Computed values

## holmium oxychloride in P4/nmm, no. 129
HSE06 results
remark: without spin-orbit coupling
electron Fermi-surface complexity factor calculated with the HSE06 hybrid functional: 1
smallest principal electron effective mass (HSE06): 0.43 m_0
maximum eigenvalue of the electron effective mass tensor at the HSE06 level: 0.65 m_0
min[E_CB2(k) − E_CB1(k)] for k near the CBM (HSE06): 0.15 eV
assured N_v*K* for electrons (HSE06): 1
assured electron DOS mass m_de calculated with the HSE06 hybrid functional: 0.49 m_0